First-principles data

praseodymium actinium sulfide (PrAcS3) [#62] / HSE06 (remark: 4f levels left out) / theoretical least direct gap: 1.87 eV / theoretical band gap with spin-orbit coupling: 1.81 eV / theoretical least direct gap with spin-orbit coupling: 1.81 eV
YZnSn intermetallic [#194] / r²SCAN+rVV10 / net moment: 0.00 μB per atom
tungsten aluminum germanide (W3Al4Ge2) [#5] / r2SCAN / interband ε2 (0.5 eV): 25 / interband ε2 (0.75 eV): 15 / interband ε2 (1 eV): 18 / interband ε2 (1.25 eV): 20 / interband ε2 (1.5 eV): 17 / interband ε2 (2 eV): 17
HgCdTe2 [P3m1], N on Te's site, site 1a at 0 0 0.37, in the growth that favours it most / r²SCAN+rVV10 with HSE06 band edges / formation energy with Fermi level in mid gap: 3.76 eV
Sr3PoO6 [#14] / r2SCAN / energy of formation: -2.33 eV per atom
Pb3Zr2TiO9 [Cm] / r²SCAN + SOC / r2SCAN gap with the coupling: 3.06 eV
cubic CuI (110) on monoclinic ScTaO4 (110) / r²SCAN+rVV10 / work of separation: 0.33 J/m² / shortest distance across: 1.95 Å / interface dipole: 0.46 eV
calcium aluminum antimonide (Ca6AlSb2) [#189] / r²SCAN+rVV10 / elastic constant (C11): 59.3 GPa / elastic constant (C12): 34.3 GPa / elastic constant (C13): 20.8 GPa / elastic constant (C33): 62.1 GPa / elastic constant (C44): 30.4 GPa